DFT results

Formula  Space group  Functional  Bulk modulus [GPa]
β-O9P2Zr2  -  r²SCAN  161
AlHfIrMg  F-43m, #216  SevenNet-0 (machine-learned potential)  132